Calculated properties

Q: What does MACE-MPA-0 (machine-learned potential) give for β-Ga2O3?
A: The unit-cell volume (20 atoms) is 218.6 Å³.

Task: estimate the r2SCAN result for TaAs2 in P4/nmm.
Answer: unit-cell volume 106.1 Å³, number of atoms in the cell 6 and volume per atom 17.69 Å³

Q: What does r2SCAN give for Al5Ga3N4P4 in P1?
A: The unit-cell volume (16 atoms) is 240.8 Å³.

Q: What does r2SCAN give for SrGa4 in I4/mmm?
A: The unit-cell volume (Z = 2) is 209.4 Å³ and the volume per atom is 20.94 Å³.

Task: estimate the LDA result for Pt2Co in I4/mmm.
Answer: unit-cell volume 80.04 Å³, number of formula units Z 2 and volume per atom 13.34 Å³

Task: estimate the rVV10 result for rutile NiF2 in P42/mnm.
Answer: unit-cell volume (Z = 2) 68.64 Å³

Task: estimate the r²SCAN+rVV10 result for CdGe7Te8 in R3m.
Answer: unit-cell volume (hexagonal axes) 1306 Å³, number of formula units Z 3 and volume per atom 27.20 Å³

Q: What does vdW-DF-cx give for CdN3 in P2_1/c?
A: The unit-cell volume is 237.4 Å³, the number of atoms in the cell is 16 and the volume per atom is 14.84 Å³.

Task: estimate the r2SCAN result for LiCaAs in P-6m2.
Answer: unit-cell volume 64.50 Å³ and number of atoms in the cell 3

Task: estimate the PBE result for Cu4AlVO6 in F222.
Answer: unit-cell volume 960.8 Å³, number of formula units Z 8 and volume per atom 10.01 Å³

Q: What does r2SCAN give for Ta5GeSi2 in I4/mcm?
A: The unit-cell volume (Z = 4) is 512.0 Å³ and the volume per atom is 16.00 Å³.

Q: What does PET-OMat-S (machine-learned potential) give for HfTiSe4 in Pmn2_1?
A: The unit-cell volume is 309.4 Å³ and the number of formula units Z is 2.

Q: What does HSE06 give for NaLiS in F-43m?
A: The unit-cell volume (Z = 4) is 234.5 Å³.

Task: estimate the PBEsol result for TiSi3O8 in Cmmm.
Answer: unit-cell volume (24 atoms) 203.2 Å³

Task: estimate the PBEsol result for CdZn2O3 in I4/mmm.
Answer: unit-cell volume 131.6 Å³ and number of atoms in the cell 12

Q: What does PBEsol give for Si2GeN4 in P2_1/m?
A: The unit-cell volume (14 atoms) is 155.2 Å³.